Calculated properties

| Crystal | Space group | Theory | Remark | Result |
|---|---|---|---|---|
| LiTlBiCl$_{5}$ | #15 | r2SCAN+rVV10 | - | energy above the convex hull 51 meV atom⁻¹; E$_{coh}$ per atom 3.06 eV/atom; calculated density 4.28 g/cc; formation energy E$_{f}$ calculated with spin–orbit coupling (SOC) -1.347 eV/atom |
| AcCoAsO$_{6}$ | #5 | r2SCAN+U | - | energy above the convex hull 107 meV atom⁻¹; calculated density 6.70 g/cc; formation energy E$_{f}$ calculated with spin–orbit coupling (SOC) -2.062 eV/atom |
| BiSnBS$_{4}$ | #4 | r2SCAN+rVV10 | - | energy above the convex hull 0.0 meV atom⁻¹; E$_{coh}$ per atom 4.01 eV/atom; calculated density 4.76 g/cc; formation energy E$_{f}$ calculated with spin–orbit coupling (SOC) -0.451 eV/atom |
| Li$_{4}$CoPtO$_{6}$ | #5 | r2SCAN+U | - | energy above the convex hull 3 meV atom⁻¹; calculated density 6.08 g/cc; formation energy E$_{f}$ calculated with spin–orbit coupling (SOC) -1.630 eV/atom |
| Cs$_{2}$SnBr$_{2}$F$_{4}$ | #139 | r2SCAN+rVV10 | - | energy above the convex hull 45 meV atom⁻¹; E$_{coh}$ per atom 3.77 eV/atom; calculated density 4.65 g/cc; formation energy E$_{f}$ calculated with spin–orbit coupling (SOC) -2.485 eV/atom |
| PaNBr | #166 | r2SCAN+rVV10 | - | energy above the convex hull 0.0 meV atom⁻¹; E$_{coh}$ per atom 6.36 eV/atom; calculated density 8.21 g/cc; formation energy E$_{f}$ calculated with spin–orbit coupling (SOC) -1.996 eV/atom |
| Bi$_{2}$F$_{7}$ | #11 | r2SCAN+rVV10 | - | energy above the convex hull 16 meV atom⁻¹; E$_{coh}$ per atom 3.68 eV/atom; calculated density 6.99 g/cc; formation energy E$_{f}$ calculated with spin–orbit coupling (SOC) -2.302 eV/atom |
| C$_{20}$H$_{10}$F$_{4}$I$_{2}$N$_{4}$ | #2 | r2SCAN+rVV10 | - | energy above the convex hull 371 meV atom⁻¹; E$_{coh}$ per atom 5.18 eV/atom; calculated density 2.25 g/cc; formation energy E$_{f}$ calculated with spin–orbit coupling (SOC) -0.104 eV/atom |
| PbAlPuO$_{6}$ | #163 | r2SCAN | - | energy above the convex hull 130 meV atom⁻¹; E$_{coh}$ per atom 5.27 eV/atom; calculated density 7.51 g/cc; formation energy E$_{f}$ calculated with spin–orbit coupling (SOC) -2.338 eV/atom |
| SmBO$_{3}$ | #2 | r2SCAN | 4f levels left out | energy above the convex hull 10 meV atom⁻¹; calculated density 5.91 g/cc |
| Ba8Au4Zn | C2/m | r2SCAN | - | energy above the convex hull 60 meV atom⁻¹; E$_{coh}$ per atom 2.90 eV/atom; calculated density 5.90 g/cc; formation energy E$_{f}$ calculated with spin–orbit coupling (SOC) -0.478 eV/atom |
| K2AsHF6 | P1 | r2SCAN | - | energy above the convex hull 29 meV atom⁻¹; E$_{coh}$ per atom 3.70 eV/atom; calculated density 2.59 g/cc |
| RbFe$_{2}$I$_{8}$ | #12 | r2SCAN+U+rVV10 | - | energy above the convex hull 150 meV atom⁻¹; calculated density 3.89 g/cc; formation energy E$_{f}$ calculated with spin–orbit coupling (SOC) -0.408 eV/atom |
| Ba$_{2}$Cu$_{2}$CmNbO$_{8}$ | #123 | r2SCAN | - | energy above the convex hull 0.0 meV atom⁻¹; E$_{coh}$ per atom 5.76 eV/atom; calculated density 7.71 g/cc; M$_{tot}$ 0.00 μB per formula unit; formation energy E$_{f}$ calculated with spin–orbit coupling (SOC) -2.553 eV/atom |
| V$_{2}$ICl$_{5}$ | #1 | r2SCAN+U+rVV10 | - | energy above the convex hull 60 meV atom⁻¹; calculated density 3.17 g/cc; formation energy E$_{f}$ calculated with spin–orbit coupling (SOC) -1.295 eV/atom |
| BaCu$_{2}$Ge$_{2}$O$_{7}$ | #62 | r2SCAN+U | - | energy above the convex hull 0.0 meV atom⁻¹; calculated density 5.19 g/cc |